First-principles data

monoclinic PdRhTe4 (space group P2/m) by r2SCAN+rVV10 -> exfoliation energy 42.7 meV/Å², energy of exfoliation 198 meV per atom, Fermi-level DOS of the isolated layer 0.34 per eV per atom, single-layer work function Φ 5.11 eV, overall nucleus-to-nucleus thickness of the 2D sheet 2.99 angstrom
triclinic ReTe2 (space group P-1) by r2SCAN+rVV10 -> exfoliation energy 21.5 meV/Å², energy of exfoliation 79 meV per atom, single-layer ionization energy (IE) 4.82 eV